First-principles data

At the GGA-PBE level, cubic SrF2 [Fm-3m] shows a conventional cell volume of 201.5 Å³ and a number of formula units Z of 4.